DFT results

LDA gives Ta8Al [I4/mmm, #139] a density of states within about 0.2 eV of the Fermi level of 1.065 states/eV per atom. LDA gives La2InSn3Al4 [Amm2, #38] (with the lattice vectors of La2InGa3Al4) a density of states within about 0.2 eV of the Fermi level of 0.439 states/eV per atom. PBEsol predicts that the BaGa (11-20) surface [P6_3/mmc, #194] (t_film = 8.4 Å) (remark: doubtful) has a density of states within about 0.2 eV of the Fermi level of 1.071 states/eV per atom. HSE06 gives Y4ZrN5 [I4/m, #87] a density of states within about 0.2 eV of the Fermi level of 0.124 states/eV per atom. rSCAN gives Ti2Si [Immm, #71] (with the lattice vectors of Ti2Ga) a density of states within about 0.2 eV of the Fermi level of 0.741 states/eV per atom and a mean Fermi velocity of 3.327 10⁵ m/s. r²SCAN+rVV10 gives Co2PtNiSi4 [Amm2, #38] a density of states within about 0.2 eV of the Fermi level of 0.241 states/eV per atom, a spin polarisation near the Fermi level of -32.51 % and a largest spin moment on one atom of 0.551 μB. r2SCAN predicts that the (110) surface of Hf4RuZn3 [P4/mmm] (4.6 Å film) has a density of states within about 0.2 eV of the Fermi level of 1.088 states/eV per atom. AM05 gives MnNi7 [Im-3m, #229] a density of states within about 0.2 eV of the Fermi level of 1.544 states/eV per atom, a spin polarisation near the Fermi level of -47.99 % and a largest spin moment on one atom of 3.240 μB. HSE06 gives CaYZn2Ge2 [P-3m1, #164] (with the lattice vectors of CaYCu2Ge2) a density of states within about 0.2 eV of the Fermi level of 0.279 states/eV per atom. r²SCAN+D3(BJ)-ATM predicts that Ca2Pd3In [R-3m, #166] has a density of states within about 0.2 eV of the Fermi level of 0.427 states/eV per atom. SG4 gives LaMg [Cmcm] a density of states within about 0.2 eV of the Fermi level of 1.014 states/eV per atom and a mean Fermi velocity of 3.213 10⁵ m/s. HSE06 predicts that TaZnGe2 [P4/nmm] has a density of states within about 0.2 eV of the Fermi level of 0.375 states/eV per atom. WC predicts that Ba2Au3 [R-3m, #166] has a density of states within about 0.2 eV of the Fermi level of 0.508 states/eV per atom. r2SCAN predicts that the Nb5WMo4 (101) surface [P4/mmm, #123] (t_film = 12.5 Å) (remark: doubtful) has a density of states within about 0.2 eV of the Fermi level of 0.856 states/eV per atom. PBEsol predicts that Ge4SiC [P3m1, #156] has a density of states within about 0.2 eV of the Fermi level of 0.147 states/eV per atom. rVV10 gives Hf2ZrRh [P4/mmm, #123] (-1.6% strain applied along the [110] axis) a density of states within about 0.2 eV of the Fermi level of 0.976 states/eV per atom, a mean Fermi velocity of 3.315 10⁵ m/s, an energy relative to the unstrained cell of 2.094 meV/atom and a uniaxial stress, positive in tension of -2.000 GPa. LDA gives MnP-type molybdenum monoarsenide a density of states within about 0.2 eV of the Fermi level of 0.610 states/eV per atom. v2-sregTM predicts that Nb2CoAl3 [R-3m, #166] has a density of states within about 0.2 eV of the Fermi level of 0.809 states/eV per atom. r²SCAN+rVV10 gives the PtAl3 (010) surface [Pnma, #62] (t_film = 11.5 Å) a density of states within about 0.2 eV of the Fermi level of 0.262 states/eV per atom. r2SCAN predicts that C15 ZrCr2 [Fd-3m, #227] has a density of states within about 0.2 eV of the Fermi level of 0.615 states/eV per atom, a shear modulus (Hill average) of 51.33 GPa, a Young's modulus (Hill average) of 141.4 GPa, an elastic constant C11 of 254.5 GPa, an elastic constant C12 of 161.1 GPa and an elastic constant C44 of 54.65 GPa. r2SCAN predicts that Ga3AlBi3N [Pmm2, #25] has a density of states within about 0.2 eV of the Fermi level of 0.298 states/eV per atom. sX-LDA predicts that BaLaZn2Si2 [P-3m1, #164] (biaxially strained by +1% in the (0001) plane) has a density of states within about 0.2 eV of the Fermi level of 0.562 states/eV per atom. HSE06 predicts that BaCo2Ge2 [I4/mmm] (on the lattice of CaCo2Ge2) has a density of states within about 0.2 eV of the Fermi level of 0.281 states/eV per atom. r2SCAN predicts that CoInNi4 [Pm, #6] has a density of states within about 0.2 eV of the Fermi level of 0.918 states/eV per atom, a spin polarisation near the Fermi level of -61.87 % and a largest spin moment on one atom of 1.942 μB. rMS-RPBEl gives Ta2TiSi2C5 [P3m1, #156] (biaxially strained by -4.5% in the (11-20) plane) a density of states within about 0.2 eV of the Fermi level of 0.228 states/eV per atom. PBEsol predicts that YWO4 [Cmmm, #65] has a density of states within about 0.2 eV of the Fermi level of 0.424 states/eV per atom, a shear modulus (Hill average) of 71.74 GPa, a Young's modulus (Hill average) of 191.5 GPa, a Poisson's ratio (Hill average) of 0.335, a longitudinal speed of sound in a polycrystal of 6.307 km/s and a transverse speed of sound in a polycrystal of 3.144 km/s. optB88-vdW predicts that CaAu4Sb2 [R-3m, #166] has a density of states within about 0.2 eV of the Fermi level of 0.219 states/eV per atom. HSE06 predicts that a (100) film of Mn2Hg5 (approximately 10 Å thick, with Ag on the outermost Hg sites) has a density of states within about 0.2 eV of the Fermi level of 0.377 states/eV per atom, a spin polarisation near the Fermi level of -25.46 % and a largest spin moment on one atom of 4.490 μB. PBEsol predicts that MnNi6Ga [P4/mmm, #123] (-1.6% strain applied along the [001] axis) has a density of states within about 0.2 eV of the Fermi level of 0.953 states/eV per atom, a spin polarisation near the Fermi level of -15.22 %, a largest spin moment on one atom of 3.020 μB, a magnetocrystalline anisotropy (positive for an easy axis) of -0.014 meV/atom, a magnetocrystalline anisotropy per volume (positive for an easy axis) of -0.204 MJ/m³ and an orbital moment of the most magnetic element of 0.013 μB. LDA gives Lu2FeZnO6 [R-3, #148] a density of states within about 0.2 eV of the Fermi level of 0.550 states/eV per atom, a spin polarisation near the Fermi level of -100 % and a largest spin moment on one atom of 1.668 μB. rMS-RPBEl predicts that Si4GeC3 [P-43m, #215] (biaxially strained by -0.8% in the (001) plane) has a density of states within about 0.2 eV of the Fermi level of 0.137 states/eV per atom, an energy relative to the unstrained cell of 1.534 meV/atom and a mean in-plane stress, positive in tension of -2.373 GPa. HSE06 gives Ca4Zn [I4/mmm, #139] (with the lattice vectors of Sr4Zn) a density of states within about 0.2 eV of the Fermi level of 0.911 states/eV per atom.